First-principles data

Task: estimate the r2SCAN+rVV10 with HSE06 band edges result for Fm-3m YN(100) on P63mc AlN(10-10).
Answer: E_v(YN) - E_v(AlN) 1.47 eV and E_c(YN) - E_c(AlN) -3.11 eV

Task: estimate the HSEsol+SOC result for Pt₂AgZn (Pmmm, no. 47).
Answer: average DOS within approximately ±0.2 eV of the Fermi level 0.271 states/eV per atom and Fermi velocity averaged over the Fermi surface 9.618 10⁵ m/s

Q: What does HSE06 hybrid DFT give for Li₂CaThS₄ (P2/m, no. 10)?
A: The computed bandgap is 2.95 eV.

Task: estimate the DFT (PBEsol) result for CaMg (Pm3̄m, no. 221).
Answer: cell volume per atom 30.2 A^3/atom

Q: What does r2SCAN+U+rVV10 give for titanium(II) bromide (TiBr₂) (P3̄m1, no. 164)?
A: The pressure derivative of the band gap is -77.6 meV/GPa, the computed volume deformation potential of the band gap a_V is 1.45 eV, the computed dE_g^dir/d ln V is 0.68 eV, the log-log slope of magnetic moment versus volume is 0.08 and the bulk modulus B is 18.7 GPa.

Task: estimate the r2SCAN meta-GGA result for ScCo₂Si₂ (I4/mmm, no. 139).
Answer: density ρ 5.43 g/cm³, E_compound − E_competing phases -58 meV atom⁻¹, cohesive energy per atom 5.27 eV/atom and density of states at the Fermi energy 0.42 per eV per atom

Task: estimate the r2SCAN meta-GGA result for Ba₂Ge₃Si (Fmmm, no. 69).
Answer: partial DOS of Ba 5d states at E_F per eV and Ba atom 0.25, partial DOS of Ge 4s states at E_F per eV and Ge atom 0.11, partial DOS of Ge 4p states at E_F per eV and Ge atom 0.30 and partial DOS of Si 3p states at E_F per eV and Si atom 0.33

Q: What does DFT (PBEsol) give for K₃Rb₂AuO₂Te (P4̄m2, no. 115)?
A: The CBM effective mass is 0.93 m0.